We ran r2SCAN+U+rVV10 on AgFe2I2Br6 (space group No. 2) and found that its volume of the conventional unit cell is 762.3 Å³, its number of formula units Z is 2 and its volume per atom is 34.65 Å³.

We ran HISS on the vanadium molybdenum manganese silicide VMo2Mn6Si3 (space group No. 12) and found that its volume of the conventional unit cell is 271.6 Å³, its number of formula units Z is 2 and its volume per atom is 11.32 Å³.